DFT results

[HISS] Cd3ZnTe4 (Pm): harmonic average of the effective mass of holes over crystal directions = 0.293 mₑ
[r2SCAN+U] SrW₂O₆ (C2/m, #12): mass per unit volume = 7.07 g/cc
[HSE] GaNbO₄ (C2/m, #12), O vacancy, site 4i at 0.14 0 0.02: trap level Et − Ev (2+/0) = 3.55 eV, trap depth Ec − Et (2+/0) = 1.57 eV, trap level Et − Ev (0/−) = 3.99 eV, trap depth Ec − Et (0/−) = 1.13 eV
[GW (G₀W₀@r2SCAN)] BiSiSe₃ (R3̄, #148): calculated electronic band gap = 1.60 eV
[r2SCAN+rVV10] Ag₂Sn₃Se₄ (C2/m, #12): calculated Eg^dir (with SOC) = 0.37 eV
[Stillinger-Weber (force field)] Cd₃STeSe (Cm, #8): average volume per atom = 28.6 Å^3/atom
[r2SCAN+rVV10] C₁₅H₉NO₄S (P1̄, #2): m* of holes at 6° from the a-axis = 4.5 mₑ, effective mass of holes at 14° to the ac-plane normal = 21 mₑ
[r2SCAN+rVV10] Ba7Br2Cl12 (P-6): CBM effective mass = 0.65 mₑ